DFT results

Ti3Pd5 (P4/mmm), +1.5% biaxial strain in the (001) plane by r2SCAN meta-GGA => lowest optical phonon at the zone centre (negative if imaginary) 57.83 cm⁻¹